Au₁₀BaPb [Pmmm] / r²SCAN / formation energy -0.25 eV per atom
BaAgAuSnSe4 [C2] / r2SCAN+rVV10 shifted to the HSE06 gap / refractive index at long wavelengths 2.72 / electronic permittivity 7.40 / refractive index at 589 nm 3.14 / birefringence at long wavelengths 0.255 / birefringence at 589 nm 0.414 / onset of direct absorption at 1 per μm 1.95 eV
FeMgO₄Rh [P4₁22] / r2SCAN+U / vibrational free energy (50 K) 71 meV/atom / vibrational free energy (100 K) 71 meV/atom / vibrational free energy (200 K) 64 meV/atom / vibrational free energy (298 K) 51 meV/atom / vibrational free energy (600 K) -25 meV/atom / vibrational free energy (1000 K) -180 meV/atom
ordered Hg₀.₅Cd₀.₅S [P4̄m2] / r2SCAN+rVV10 / bulk over shear modulus 4.33 / longitudinal sound speed 3.63 km/s / transverse sound speed 1.53 km/s / mean sound speed 1.73 km/s / Debye temperature 175 K / minimum lattice thermal conductivity 0.43 W/(m K)
PRhSb [P2₁/c] / r2SCAN + spin-orbit coupling (remark: The undoped crystal's own electrons and holes change the coefficient by 10 μV/K or more up to 10¹⁸ per cm³ at 600 K and up to 10¹⁹ at 900 K, and the second set's often at heavier doping and lower temperature too. Those values hang on the gap, and on giving electrons and holes the same relaxation time. r2SCAN usually makes a gap too narrow. HSE06 gives these bands a gap of 0.71 eV) / undoped conductivity over relaxation time (best conducting, 300 K) 0.00028 ×10¹⁸ per Ω m s / undoped conductivity over relaxation time (best conducting, 600 K) 0.14 ×10¹⁸ per Ω m s / undoped conductivity over relaxation time (best conducting, 900 K) 1.4 ×10¹⁸ per Ω m s / undoped conductivity over relaxation time (second, 300 K) 0.00017 ×10¹⁸ per Ω m s / undoped conductivity over relaxation time (second, 600 K) 0.080 ×10¹⁸ per Ω m s / undoped conductivity over relaxation time (second, 900 K) 0.83 ×10¹⁸ per Ω m s
orthorhombic tungsten phosphide / r²SCAN / density 12.27 g/cm³ / energy above competing phases 34 meV/atom / cohesive energy 6.07 eV/atom / states at Fermi level 0.37 per eV per atom; vs experiment: density 12.3 g/cm³ (MnP-type)
BiF₉Xe [P1̄] / r2SCAN+rVV10 / shear modulus 10.6 GPa / Young's modulus 26.9 GPa / Poisson ratio 0.26 / density 5.16 g/cm³ / hydrostatic bulk modulus 18.1 GPa / universal anisotropy index 1.2; vs experiment: density 4.69 g/cm³ (single crystal, calculated from X-ray cell, X-ray diffraction)
tin(IV) selenite (Sn(SeO₃)₂) [P2₁/c], oxygen monovacancy, crystallographic site 4e, x/a = 0.28, y/b = 0.16, z/c = 0.2 / DD-RSH-CAM (remark: further charges may be stable) / transition level above valence band (+2/+1) 2.73 eV / transition level below conduction band (+2/+1) 4.02 eV / transition level above valence band (+1/0) 3.47 eV / transition level below conduction band (+1/0) 3.27 eV / transition level above valence band (0/-2) 5.03 eV / transition level below conduction band (0/-2) 1.71 eV
GePt₃Y [P4mm] / MACE-MPA-0 (machine-learned potential) / lowest optical phonon at the zone centre (negative if imaginary) 66.33 cm⁻¹
W2TiMoTe8 [P-6m2], neutral O interstitial, 36-atom cell, from the pure elements / BEEF-vdW (remark: doubtful: it includes the strain energy of another functional's geometry) / formation energy -0.97 eV
AgAu₉Mg₂ [P4/mmm] / r²SCAN / electrons per atom (filled shells, Ag 4d) 9.9 / band centre from the Fermi level (filled shells, Ag 4d) -4.61 eV / electrons per atom (filled shells, Au 5d) 9.8 / band centre from the Fermi level (filled shells, Au 5d) -4.69 eV
kesterite Cu2ZnGeS4 [I-4] / r²SCAN / shear modulus 37.6 GPa / Young's modulus 98.0 GPa / Poisson ratio 0.30 / density 4.41 g/cm³ / hydrostatic bulk modulus 83.0 GPa / universal anisotropy index 0.82; vs experiment: Cu2ZnGeS4 (orthorhombic, Pmn21): density 4.37 g/cm³
MgRh₂Se₄ [Fd3̄m] / r²SCAN / field gradient Vzz (Mg) 0.00 ×10²¹ V/m² / field gradient Vzz (Rh) -3.52 ×10²¹ V/m² / field gradient's asymmetry (Rh) 0.00 / field gradient Vzz (Se) -3.45 ×10²¹ V/m² / field gradient's asymmetry (Se) 0.00
FeAuSb4 [P21/c], (010) surface, 6.4 Å film / HSE (remark: doubtful: it includes the strain energy of another functional's geometry) / surface energy 0.41 J/m²
P₃Pd₂Pt₂Sr₂ [I4̄m2] / r²SCAN / calculated band gap 0.00 eV
Mg₄Nb₂O₉ (101̄1) surface [P3̄c1], terminated by O (out of 3 O) over Mg (out of Mg₂Nb), O (out of 3 O), 2 O (out of 3 O), MgNb (out of Mg₂Nb), 2 O (out of 3 O) and Mg₂Nb, from the bulk band edges / r²SCAN / surface electron affinity 2.81 eV